Simulation summary

Co6DyGe6 in P6/mmm was studied in r2SCAN, where its E_above_hull equals 78 meV atom⁻¹, its Fermi-level density of states equals 0.23 per eV per atom, its unenhanced Sommerfeld coefficient γ equals 7.2 mJ/(mol K²), its mass per unit volume equals 9.14 g cm⁻³ and its total magnetic moment without the 4f contribution equals 0.00 μB per formula unit.

Within r2SCAN, Zn4Au2Y in Cmmm is found to have an E_above_hull of 48 meV atom⁻¹, a cohesive energy of 2.83 eV/atom, a Fermi-level density of states of 0.36 per eV per atom, an unenhanced Sommerfeld coefficient γ of 5.95 mJ/(mol K²), a mass per unit volume of 9.93 g cm⁻³ and a heat of formation with spin-orbit effects included of -0.440 eV/atom.

Al3Cu2Ti in Cmmm was studied in r2SCAN, where its E_above_hull equals 71 meV atom⁻¹, its cohesive energy equals 4.17 eV/atom, its Fermi-level density of states equals 0.48 per eV per atom, its unenhanced Sommerfeld coefficient γ equals 6.78 mJ/(mol K²) and its mass per unit volume equals 5.04 g cm⁻³.

Within r2SCAN, Al7ZnLa2 in P-4m2 is found to have an E_above_hull of 27 meV atom⁻¹, a cohesive energy of 3.85 eV/atom, a Fermi-level density of states of 0.46 per eV per atom, an unenhanced Sommerfeld coefficient γ of 10.9 mJ/(mol K²) and a mass per unit volume of 4.22 g cm⁻³.

Within r2SCAN, NiSiP2 in P-4m2 is found to have an E_above_hull of 56 meV atom⁻¹, a cohesive energy of 4.34 eV/atom, a Fermi-level density of states of 0.40 per eV per atom, an unenhanced Sommerfeld coefficient γ of 3.72 mJ/(mol K²) and a mass per unit volume of 3.70 g cm⁻³.

Rh4MgSc3 in R-3m was studied in r2SCAN, where its E_above_hull equals 0.0 meV atom⁻¹, its cohesive energy equals 5.42 eV/atom, its Fermi-level density of states equals 0.30 per eV per atom, its unenhanced Sommerfeld coefficient γ equals 5.68 mJ/(mol K²) and its mass per unit volume equals 7.38 g cm⁻³.

Ti11Se4 in C2/m was studied in r2SCAN, where its E_above_hull equals 1 meV atom⁻¹, its cohesive energy equals 4.86 eV/atom, its Fermi-level density of states equals 0.56 per eV per atom, its unenhanced Sommerfeld coefficient γ equals 19.7 mJ/(mol K²) and its mass per unit volume equals 5.62 g cm⁻³.

Within r2SCAN+rVV10, KRb5F5 in C2/m is found to have an E_above_hull of 66 meV atom⁻¹, a cohesive energy of 3.46 eV/atom, a Fermi-level density of states of 0.10 per eV per atom, an unenhanced Sommerfeld coefficient γ of 2.5 mJ/(mol K²) and a mass per unit volume of 3.48 g cm⁻³.